Computed values

compound & symmetry & case & experiment & functional & result \\
\hline
CdFe2O4 & I41/amd & - & - & PBEsol & theoretical energy separation between the highest filled and lowest empty states 0.000 eV \\
monoclinic Cu₃KTe₂ & C2/m & - & - & HSE06 & theoretical direct band gap 1.13 eV \\
imiterite (HgAg₂S₂) & - & - & - & DD-RSH-CAM with spin-orbit coupling & theoretical VBM–CBM gap 1.50 eV \\
La(OH)3·5H2O & Cm & - & - & r2SCAN+rVV10 & formation energy -1.38 eV atom⁻¹ \\
SmSI-type hafnium nitride chloride & - & - & - & r2SCAN+D4 & mh* along the lightest direction 0.93 m_e; maximum eigenvalue of the hole effective-mass tensor 1.64 m_e; VB1–VB2 splitting at the VBM 1.56 eV; average in-plane mh* 1.64 m_e \\
aluminum nitride & - & - & thermal conductivity 2.5 W/(cm K), or 250 W/(m K) (wurtzite, single crystal, 300 K), thermal conductivity 285 W/(m K) (300 K), thermal conductivity 170 W/(m K) (manufacturer's data) & PBEsol & lowest q = 0 optical phonon frequency ν_opt (minus sign if imaginary) 235.5 1/cm; Tr(κL)/3 at 300 K 310.4 W m⁻¹ K⁻¹; in-plane (⊥ c) lattice thermal conductivity at 300 K 323.7 W m⁻¹ K⁻¹; lattice thermal conductivity κL along c at 300 K 283.9 W m⁻¹ K⁻¹; directionally averaged lattice thermal conductivity at 300 K without isotope scattering 310.8 W m⁻¹ K⁻¹ \\
trigonal BaAs₂O₆ & P3̄1m & - & - & HSE06 & theoretical direct band gap 5.76 eV \\
hexagonal Hg₃Th & P6₃/mmc & - & - & PBEsol with the coupling to phonons & γ 6.76 mJ/(mol K²) \\
tetragonal thallium(I) tetrafluoroborate & I4₁/amd & - & - & r2SCAN & magnetization M 0.00 μB per atom \\
rhombohedral ScUC₂ & R3̄m & wavelength: 633, thickness: 10 & - & PBEsol & minimum plasma frequency over polarization directions 2.11 eV; ratio of the second-largest to the largest principal plasma energy 0.54; R at 633 nm 44 %; LSPR quality factor −ε′/ε″ (λ = 633 nm) 0.00; CIE L* 73; a* -2 \\
Y2MgRh & Fm-3m & - & - & a learned potential, quasi-harmonic to first order, on a structure that the potential relaxed and DFT didn't & orientationally averaged coefficient of linear thermal expansion α at 300 K from a machine-learned interatomic potential 13.2 ppm/°C; mean linear thermal expansion coefficient from 300 to 1000 K predicted by a machine-learning potential 13.6 ppm/°C; average Grüneisen parameter at 300 K from a machine-learning potential 1.68; (∂P/∂T)_V at 300 K from a machine-learned interatomic potential 2.96 MPa/K; a-axis CTE at 300 K (MLIP) 13.2 ppm/°C; linear thermal expansion coefficient along the b axis at 300 K from a machine-learned potential 13.2 ppm/°C \\
Ge with 39% Si, doped with 10^19.9 cm⁻³ Al, grown at 900 °C & - & - & - & VASP (PBEsol with hybrid band edges) & log₁₀(p/cm⁻³) 19.90; log10 concentration at the solubility limit (at./cm³) 20.00; dopant supersaturation -0.0519 eV \\